DFT results

H-type La2Si2O7, +1.5% strain along [010], no Poisson relaxation
functional: DD-RSH-CAM
calculated band gap: 8.5 eV

MoAl [Cmmm], on the lattice of NbAl
functional: DFT (LDA)
calculated band gap: 0.0 eV